{"formula": "Mg5Ag", "sg": "P-62m", "xc": "DFT (r2SCAN)", "bandwidth of hyperbolic dispersion [eV]": 0.00, "avg. Im ε_inter for λ from 800 to 2500 nm": 55}
{"formula": "poitevinite (CuSO4·H2O)", "xc": "r2SCAN+U", "Cu 3d electron count per atom (filled states)": 9.2, "barycentre of the filled part of the Cu 3d band referenced to the valence band edge E_v [eV]": -3.13, "H 1s electron count per atom (filled states)": 0.4, "barycentre of the filled part of the H 1s band referenced to the valence band edge E_v [eV]": -7.50, "S 3p electron count per atom (filled states)": 1.2, "barycentre of the filled part of the S 3p band referenced to the valence band edge E_v [eV]": -6.26}
{"formula": "Ga2YGe", "sg": "P4/mmm", "xc": "DFT (r2SCAN)", "G [GPa]": 33.1, "Young modulus [GPa]": 86.8, "Poisson coefficient": 0.31, "density ρ [g/cm^3]": 6.43, "B [GPa]": 75.8, "universal anisotropy index (5G_V/G_R + K_V/K_R − 6)": 0.08}
{"formula": "AgFr2AsBr6", "sg": "Fm-3m", "xc": "r2SCAN+rVV10", "conduction-band density-of-states effective mass [mₑ]": 0.67, "CB effective density of states at room temperature [cm⁻³]": 1.4e+19, "CB1–CB2 separation [eV]": 2.26, "hole mass [mₑ]": 0.38, "m_dh* [mₑ]": 1.1, "effective density of states in the valence band at room temperature [cm⁻³]": 2.8e+19}